When a praseodymium-on-silver substitution in Rb2AgAs3Se6 [P2_1/c] is calculated with DD-RSH-CAM (remark: further charges may be stable; 4f levels left out), the ε(2+/0) − Ev is 0.93 eV and the Ec − ε(2+/0) is 1.70 eV.
When a barium vacancy in Ba2BiInSe5 [Cmc2_1] (Wyckoff site 4a, x = 0, y = 0.13, z = 0.37) is calculated with HSE06 (remark: further charges may be stable), the ε(2+/0) − Ev is 0.60 eV, the Ec − ε(2+/0) is 1.18 eV, the ε(0/2-) − Ev is 0.60 eV and the Ec − ε(0/2-) is 1.18 eV.
When an oxygen vacancy in C10H8Dy2N4O14S [C2/c] (8f (0.24, 0.4, 0.68)) is calculated with DD-RSH-CAM (remark: further charges may be stable; 4f levels left out), the ε(2+/0) − Ev is 2.80 eV and the Ec − ε(2+/0) is 3.52 eV.
We ran r2SCAN with HSE06 band edges on O vacancy in Zn3(AsO4)2 [P21/c] (site 4e at 0.28 0.64 0.47) (remark: further charges may be stable) and found that its ε(2+/0) − Ev is 2.19 eV and its Ec − ε(2+/0) is 2.19 eV.
We ran r2SCAN with HSE06 band edges on a sulfur antisite on the zinc site in zinc sulphide [P3m1] (on the 1b lattice site, (x, y, z) = (1/3, 2/3, 0.13)) and found that its ε(-/2-) − Ev is 2.01 eV and its Ec − ε(-/2-) is 1.38 eV.
We ran r2SCAN with HSE06 band edges on a tin-on-bismuth substitution in Bi6Ti3TeO18 [P1] (Wyckoff site 1a, x = 0, y = 0, z = 0) and found that its ε(+/-) − Ev is 2.12 eV and its Ec − ε(+/-) is 1.63 eV.
We ran r2SCAN with HSE06 band edges on a fluorine-on-oxygen substitution in CaFe2O4-type CaCo2O4 (Wyck. 4c, x/a = 0.3, y/b = 0.25, z/c = 0.85) (remark: further charges may be stable) and found that its ε(+/0) − Ev is 1.91 eV and its donor ionization energy (+/0) is 1.64 eV.
We ran r2SCAN+rVV10 with HSE06 band edges on a selenium antisite on the zinc site in ordered ZnTe0.75Se0.25 [P-43m] and found that its ε(2+/+) − Ev is 0.01 eV, its Ec − ε(2+/+) is 2.07 eV, its ε(+/0) − Ev is 0.25 eV, its ε(0/2-) − Ev is 1.48 eV and its Ec − ε(0/2-) is 0.60 eV.
We ran DD-RSH-CAM on interstitial O in YP5O14 [C2/c] (remark: further charges may be stable) and found that its ε(2+/+) − Ev is 1.47 eV, its Ec − ε(2+/+) is 8.88 eV, its ε(+/0) − Ev is 4.13 eV, its donor ionization energy (+/0) is 6.22 eV, its ε(0/2-) − Ev is 4.57 eV and its Ec − ε(0/2-) is 5.78 eV.
We ran r2SCAN with HSE06 band edges on a magnesium-on-sodium substitution in antifluorite sodium sulphide [Fm-3m] and found that its ε(+/0) − Ev is 3.42 eV and its donor ionization energy (+/0) is 0.11 eV.
When a molybdenum-on-tantalum substitution in Ta2PdS6 [C2/m] is calculated with r2SCAN+rVV10 with HSE06 band edges, the ε(+/0) − Ev is 0.10 eV and the donor ionization energy (+/0) is 0.20 eV.
We ran HSE06 on a fluorine-on-sulfur substitution in antimony sulfide [P-1] (on the 2i (0.06, 0.09, 0.38) site) and found that its ε(+/0) − Ev is 1.50 eV, its donor ionization energy (+/0) is 0.94 eV, its acceptor ionization energy (0/-) is 1.65 eV and its Ec − ε(0/-) is 0.79 eV.
When a nitrogen-on-oxygen substitution in ordered Ga0.5Al1.5O3 [P-1] (on the 2i (0.26, 0.51, 0.0) site) is calculated with HSE06, the ε(+/0) − Ev is 1.38 eV, the donor ionization energy (+/0) is 4.42 eV, the acceptor ionization energy (0/-) is 3.19 eV and the Ec − ε(0/-) is 2.62 eV.
When a chlorine vacancy in Be2Te7Cl6 [Pnnm] (Wyckoff position 8h (0.14, 0.15, 0.15)) is calculated with DD-RSH-CAM, the ε(+/-) − Ev is 1.17 eV and the Ec − ε(+/-) is 0.91 eV.
When Cu vacancy in CuBSe2 [Pna21] is calculated with HSE06, the acceptor ionization energy (0/-) is 0.07 eV and the Ec − ε(0/-) is 2.54 eV.
When an oxygen vacancy in Ca2PdO4 [Pbam] (Wyckoff site 4g, x = 0.21, y = 0.05, z = 0) is calculated with HSE06 (remark: further charges may be stable), the ε(+/0) − Ev is 0.59 eV, the donor ionization energy (+/0) is 1.85 eV, the acceptor ionization energy (0/-) is 1.33 eV, the Ec − ε(0/-) is 1.11 eV, the ε(-/2-) − Ev is 2.13 eV and the Ec − ε(-/2-) is 0.31 eV.
We ran HSE06 on a fluorine-on-oxygen substitution in rutile titania (remark: further charges may be stable) and found that its ε(+/0) − Ev is 3.13 eV and its donor ionization energy (+/0) is 0.28 eV.
When a magnesium-on-indium substitution in CaInF5 [C2/c] is calculated with DD-RSH-CAM (remark: further charges may be stable), the ε(+/0) − Ev is 3.28 eV, the donor ionization energy (+/0) is 8.43 eV, the acceptor ionization energy (0/-) is 4.67 eV and the Ec − ε(0/-) is 7.04 eV.
When N on O's site in SrZn2(AsO4)2 [P21/c] (site 4e at 0.28 0.63 0.0) is calculated with r2SCAN with HSE06 band edges, the ε(+/0) − Ev is 1.23 eV, the donor ionization energy (+/0) is 3.85 eV, the acceptor ionization energy (0/-) is 2.92 eV and the Ec − ε(0/-) is 2.16 eV.
We ran DD-RSH-CAM on a nitrogen-on-oxygen substitution in Cs5BiMo4O16 [C2/c] (8f (0.19, 0.37, 0.26)) and found that its ε(3+/2+) − Ev is 0.27 eV, its Ec − ε(3+/2+) is 6.36 eV, its acceptor ionization energy (0/-) is 3.04 eV and its Ec − ε(0/-) is 3.60 eV.
We ran r2SCAN with HSE06 band edges on a dysprosium-on-barium substitution in BZO [R-3c] (remark: further charges may be stable; 4f levels left out) and found that its ε(+/0) − Ev is 4.70 eV and its donor ionization energy (+/0) is 0.00 eV.
When Li on Be's site in Cu2BeSiTe4 [I-42m] is calculated with HSE06, the acceptor ionization energy (0/-) is 0.04 eV and the Ec − ε(0/-) is 0.78 eV.
We ran r2SCAN on a hydrogen-on-oxygen substitution in amorphous Zr0.1818Al0.1818O0.6364 (mean value for the sites sampled) (remark: the same calculation in HSE06 failed its lab check; a learned potential made the glass) and found that its ε(+/0) − Ev is 3.63 eV, its acceptor ionization energy (0/-) is 3.76 eV and its ε(+/-) − Ev is 3.69 eV.
When Cl on S's site next to a vacancy of S in 2H-MoS2 [P63/mmc] is calculated with r2SCAN, the acceptor ionization energy (0/-) is 0.73 eV.